Calculated properties

Compound, Space group, Case, Method, Energy of cleavage [J/m2]
AsGeSe, "C2/m, No. 12", "2D form, N = 3 layers", HSE06+D3, 0.26
MgPb2I6, C2/m, "sheet, 3 layers", MACE-MPA-0+D3(BJ) (machine-learned potential), 0.19
CuC4NH3I, "P-1, No. 2", "2D form, 1 monolayer", MACE-MPA-0+D3(BJ) (machine-learned potential), 0.24
InSbSe3, "P3m1, No. 156", "2D form, N = 3 layers", rVV10, 0.41
Ag2Br6Tc, "R-3, No. 148", "2D form, 1 monolayer", optB88-vdW, 0.40
HfS2, "R-3m, No. 166", "2D form, 1 monolayer", r2SCAN+D3(BJ), 0.31
GeSe3Sn, "P2_1/c, No. 14", "2D form, N = 2 layers", r2SCAN+rVV10, 0.38
Br2Sr2Te, "R-3m, No. 166", "2D form, 1 monolayer", HSE06+D3, 0.13
CeH2P2O6, P-3m1, "sheet, 1 layer", r2SCAN+D4, 0.24
Mn2S6Sn, "C2/m, No. 12", "2D form, N = 2 layers", r2SCAN+rVV10, 0.31
Cl6HgIr, "C2, No. 5", "2D form, N = 2 layers", rev-vdW-DF2, 0.22
Bi5SbS3Te6, Cm, "sheet, 1 layer", r2SCAN+D3(BJ)+SOC, 0.31
HgTeSe2, C2/m, "sheet, 5 layers", HSE06+D3, 0.40
Mo2SSeTe2, "Cm, No. 8", "2D form, N = 3 layers", r2SCAN+D3(BJ), 0.47
BaO5Se2, "C2/c, No. 15", "2D form, N = 2 layers", SevenNet-l3i5+D3(BJ) (machine-learned potential), 0.43
Pt2SSe2Te, "P2_1, No. 4", "2D form, 1 monolayer", rVV10, 0.45
Br6Ca2Hg, "C2/m, No. 12", "2D form, N = 3 layers", r2SCAN+D3(BJ)-ATM, 0.16
gamma-InSe, -, "2D form, N = 3 layers", HSE06+D3, 0.19
UB2O6, C2/c, "sheet, 2 layers", MACE-MPA-0+D3(BJ) (machine-learned potential), 0.40
GeO, Pca21, "sheet, 1 layer", r2SCAN+rVV10, 0.33
Ga2In2SSe3, "Pm, No. 6", "2D form, N = 2 layers", r2SCAN+D3(BJ), 0.26
AlPSSi, "P3m1, No. 156", "2D form, N = 2 layers", HSE06+D3, 0.25
GaIn5Se5Te, "Cm, No. 8", "2D form, N = 2 layers", PET-MAD-S 1.6+D3(BJ) (machine-learned potential), 0.29
Sb3Se8V, "R-3m, No. 166", "2D form, N = 2 layers", rVV10, 0.40
S2Se4Sn2Zr, "C2/m, No. 12", "2D form, 1 monolayer", HSE06+D3, 0.22
HfVSe4, P21/m, "sheet, 2 layers", r2SCAN+D3(BJ), 0.40